## Mn₂InO₄ [I4₁/amd]
r2SCAN+U results
volume scaling exponent of the magnetic moment: 0.21
bulk modulus: 153 GPa